First-principles data

Cu₂GaBS₄ (No. 82); r²SCAN; electron effective mass m* 0.44 m_0
CaHgUBr6 (P-31c); r2SCAN+rVV10; electron effective mass m* 14.00 m_0
LiYMg₂S₄ (No. 10); r²SCAN; electron effective mass m* 0.53 m_0
Ga₅Al₂P₄As₃ (No. 160); GGA-PBEsol; electron effective mass m* 0.11 m_0
BaSr3Mg2Sb2As2 (Cm); r²SCAN (remark: doubtful: two programs disagree under PBEsol); electron effective mass m* 0.38 m_0
Al3Ga5As7Sb (Pm); r²SCAN; electron effective mass m* 0.07 m_0
monoclinic CaGe₂O₅, under 4 GPa pressure; GLLB-SC; electron effective mass m* 0.40 m_0
3R-MoS₂ (No. 160); non-SCC DFTB+LJ (tight binding); electron effective mass m* 0.86 m_0 [experiment: MoS2 (P63/mmc): electron mass 0.85 m_e (approximate, electron-doped surface layer, density of order 1e13 cm-2, ARPES)]
UPCl₁₀ (No. 2); r2SCAN+rVV10; electron effective mass m* 7.60 m_0
SrCaNiWO₆ (No. 7); r2SCAN+U; electron effective mass m* 6.10 m_0
C₉H₇N₇ (No. 7); r2SCAN+rVV10; electron effective mass m* 2.80 m_0
BaNb₂O₆ (No. 12); HLE17; electron effective mass m* 1.24 m_0
PmTeCl (No. 129); r2SCAN+rVV10; electron effective mass m* 0.38 m_0
CsWBr₆ (No. 15); r2SCAN+U+rVV10; electron effective mass m* 2.90 m_0
C3H7NS (P212121); r2SCAN+rVV10; electron effective mass m* 2.20 m_0
C₂H₉N₅S₇ (No. 2); rev-vdW-DF2; electron effective mass m* 3.04 m_0